Calculated properties

We ran PET-OMAD-S+D3(BJ) (machine-learned potential) on C2H8IN (C2/m) (remark: without LO-TO splitting) and found that its highest phonon wavenumber at q = 0 (without LO–TO splitting) is 3037 cm^-1.
When a gallium-site vacancy in rhombohedral gallium aluminum oxide (GaAlO3) (R32, No. 155) (optimal growth conditions for forming the defect) is calculated with r2SCAN with HSE06 band edges, the defect formation energy at mid-gap is 2.84 eV.
When a defect pair of silver on the zinc site and aluminum on the zinc site in zinc-blende ZnS is calculated with DFT-r2SCAN, the (+/0) CTL above the VBM is 0.07 eV.
When PdS2O6F2 (P-3) is calculated with r2SCAN+rVV10, the calculated smallest valence-to-conduction band separation at the same k-point is 2.58 eV.
When monoclinic scandium zirconium molybdenum carbide (ScZrMo2C3) (Cm, No. 8) is calculated with DFT-r2SCAN, the C 2p-band center vs. E_F (occupied states) is -4.08 eV.
When orthorhombic magnesium cadmium oxide (MgCdO2) (Pna2_1, No. 33) is calculated with DFT-HSE06, the cell volume per atom is 13.8 Å³ per atom.
When hexagonal intermetallic BaPd3Ga2 (P6/mmm, No. 191) is calculated with DFT-r2SCAN, the modulus of rigidity (G) is 43.2 GPa, the elastic modulus is 114 GPa, the Poisson ratio is 0.31, the density ρ is 8.56 g/cm³, the bulk modulus of elasticity is 100 GPa and the universal anisotropy factor A_U is 0.06.
When Ta2Fe3Co (R-3m) is calculated with DFT-r2SCAN, the modulus of rigidity (G) is 83.9 GPa, the elastic modulus is 221 GPa, the Poisson ratio is 0.32, the density ρ is 12.4 g/cm³, the bulk modulus of elasticity is 204 GPa and the universal anisotropy factor A_U is 0.43.